DFT results

With r2SCANh, we obtain for Li27Mg6Mn5N22 [P1, no. 1] a density of 2.57 g/cm³ and an energy above competing phases of 46 meV/atom.

With optB86b-vdW, we obtain for NbTe3 [Cmcm, no. 63] a density of 7.49 g/cm³, an energy above competing phases of 2 meV/atom and a states at Fermi level of 0.48 per eV per atom.